Computed values

At the r2SCAN level, monoclinic Cu₃SbS₃ shows a conventional cell volume of 1066 Å³ and a number of atoms in the cell of 56.